Computed values

Task: estimate the r2SCAN+rVV10 result for KNaIn2Br4 in P2/m.
Answer: cell volume per atom 33.0 A^3/atom

Q: What does DFT-r2SCAN give for the Sc-Mg-In compound Sc₃MgIn₄ in I4/mmm, No. 139?
A: The cell volume per atom is 22.1 A^3/atom.